Calculated properties

Crystal & Theory & Remark & Schottky barrier Φ$_{n}$ [eV] & Schottky barrier Φ$_{p}$ [eV] \\
\hline
NbC (100)–single-layer ZrNCl interface & r²SCAN+rVV10 with HSE06 band edges & this method failed a lab check: a barrier's change between two contacts, against spectra & 0.0583 & 2.82 \\